Q: What does MACE-MPA-0 (machine-learned potential) give for LuBiC3N6 (space group R3, rhombohedral)?
A: The conventional cell volume (hexagonal axes) is 532.3 Å³ and the number of atoms in the cell is 33.

Q: What does r²SCAN give for Co3Al2 intermetallic (space group P4/mmm, tetragonal)?
A: The cell volume V (Z = 2) is 113.2 Å³ and the volume per atom is 11.32 Å³.

Task: estimate the rev-vdW-DF2 result for Zn8AuSb16F63 (space group Cm, monoclinic).
Answer: volume of the conventional unit cell 2626 Å³ and number of atoms in the cell 176

Q: What does r²SCAN give for LuBi2O4Cl (space group P4/mmm, tetragonal)?
A: The volume of the unit cell is 131.3 Å³ and the number of atoms in the cell is 8.

Q: What does optB88-vdW give for Ca2Cu2AsBi (space group Amm2, orthorhombic)?
A: The conventional cell volume (12 atoms) is 277.9 Å³.

Q: What does r2SCAN+rVV10 give for Sn8Sb4Te3 (space group C2/m, monoclinic)?
A: The volume of the conventional unit cell (Z = 2) is 939.9 Å³.

Q: What does TM give for cubic BaZrO3 (space group Pm-3m)?
A: The unit cell volume is 74.44 Å³ and the number of formula units Z is 1.

Task: estimate the LDA result for CdHg3I2Br6 (space group Pmm2, orthorhombic).
Answer: unit-cell volume 390.5 Å³ and number of formula units Z 1